Compound & Space group & Functional & Remark & Result \\
\hline
FeNi$_{4}$Ge$_{3}$ & P4/mmm, No. 123 & r2SCAN meta-GGA & another spin order may be lower & total spin moment 4.08 μB/formula unit \\
Dy-211 (BaDy$_{2}$CuO$_{5}$) & - & BLYP & in its own antiferromagnetic order; 4f moments left out & magnetic moment 0.00 μB/formula unit \\
ReOF4 & C2/c & rev-vdW-DF2 & other calculations of this phase find no net moment & magnetic moment 1.00 μB per formula unit \\
KCuCoS$_{2}$ & I$\bar{4}$m2, No. 119 & r2SCAN meta-GGA & - & total spin moment 0.00 μB per formula unit \\
iron fluorosulfate & C2/c, No. 15 & r²SCAN+U+rVV10 & - & magnetic moment 0.00 μB per formula unit \\
InTe$_{2}$ & P$\bar{3}$m1, No. 164 & r²SCAN+rVV10 & - & total magnetic moment 0.00 μB/formula unit \\
H$_2$MnO$_{12}$P$_4$ & P2$_1$/c, #14 & r²SCAN+U & - & total spin moment 0.00 μB per formula unit \\
Fe$_{3}$GaB & R$\bar{3}$m, No. 166 & r2SCAN meta-GGA & - & magnetic moment per formula unit 0.00 μB \\
CaMnPH & P6$_{3}$mc, No. 186 & HSE06 hybrid DFT & not the ground state & net magnetisation 4.84 μB per formula unit \\
CuMnCrO$_{4}$ & P4$_{1}$22, No. 91 & r²SCAN+U & - & total magnetic moment per formula unit 6.00 μB \\
LiMnC2O6 & R-3 & PBE+U & another spin order may be lower & magnetic moment per formula unit 4.0 μB \\
Li$_{10}$Mg(PO$_{4}$)$_{4}$ & Pm, No. 6 & HSE06 hybrid DFT & - & total magnetic moment 0.00 μB per formula unit \\